DFT results

* Pt2Ag3 (I4/mmm): EAM (force field) elastic stiffness c44 57.42 GPa, Poisson's ratio (Hill) 0.357, longitudinal wave speed cL in a polycrystal 3.751 km s⁻¹, S-wave velocity of the polycrystalline material 1.770 km s⁻¹, ΘD (elastic) 236.9 K
* CaYPTe (R3m): HSE06 hybrid DFT elastic stiffness c44 44.13 GPa, Poisson's ratio (Hill) 0.221, longitudinal wave speed cL in a polycrystal 5.066 km s⁻¹, S-wave velocity of the polycrystalline material 3.031 km s⁻¹, ΘD (elastic) 331.9 K
* Pb3Hg2SeTe4 (R-3m): DFT (PBEsol) elastic stiffness c44 10.50 GPa, Poisson's ratio (Hill) 0.396, longitudinal wave speed cL in a polycrystal 2.703 km s⁻¹, S-wave velocity of the polycrystalline material 1.123 km s⁻¹, ΘD (elastic) 122.1 K
* Ta3WMo2 (P4/mmm): PET-OMat-S (machine-learned potential) elastic stiffness c44 48.46 GPa, Poisson's ratio (Hill) 0.374, longitudinal wave speed cL in a polycrystal 4.537 km s⁻¹, S-wave velocity of the polycrystalline material 2.033 km s⁻¹, ΘD (elastic) 265.9 K
* MgHfIrGa (F-43m): DFT (PBEsol) elastic stiffness c44 81.20 GPa, Poisson's ratio (Hill) 0.361
* BeHg4Se5 (I-4): PET-OMat-S+D3(BJ) (machine-learned potential) elastic stiffness c44 25.70 GPa, Poisson's ratio (Hill) 0.350, longitudinal wave speed cL in a polycrystal 3.154 km s⁻¹, S-wave velocity of the polycrystalline material 1.514 km s⁻¹, ΘD (elastic) 170.5 K
* La2IrO5 (I4/m): MACE-MPA-0 (machine-learned potential) elastic stiffness c44 42.67 GPa, Poisson's ratio (Hill) 0.330, longitudinal wave speed cL in a polycrystal 4.958 km s⁻¹, S-wave velocity of the polycrystalline material 2.497 km s⁻¹, ΘD (elastic) 335.9 K
* Li2AgPS4 (I-42m): MACE-MPA-0 (machine-learned potential) elastic stiffness c44 13.90 GPa, Poisson's ratio (Hill) 0.323, longitudinal wave speed cL in a polycrystal 4.152 km s⁻¹, S-wave velocity of the polycrystalline material 2.124 km s⁻¹, ΘD (elastic) 259.2 K
* RbCl3 (R-3m): DFT (PBEsol) elastic stiffness c44 -0.02 GPa
* MgSc2Al (Fm-3m): r2SCAN meta-GGA elastic stiffness c44 80.49 GPa, Poisson's ratio (Hill) 0.224, longitudinal wave speed cL in a polycrystal 6.785 km s⁻¹, S-wave velocity of the polycrystalline material 4.049 km s⁻¹, ΘD (elastic) 485.2 K
* Ti4AuZnC2 (P-6m2): SevenNet-0 (machine-learned potential) elastic stiffness c44 49.31 GPa, Poisson's ratio (Hill) 0.293, longitudinal wave speed cL in a polycrystal 5.178 km s⁻¹, S-wave velocity of the polycrystalline material 2.801 km s⁻¹, ΘD (elastic) 384.5 K
* Cd4ZnSe5 (I-4m2): Stillinger-Weber (force field) elastic stiffness c44 33.31 GPa, Poisson's ratio (Hill) 0.270, longitudinal wave speed cL in a polycrystal 4.118 km s⁻¹, S-wave velocity of the polycrystalline material 2.313 km s⁻¹, ΘD (elastic) 256.6 K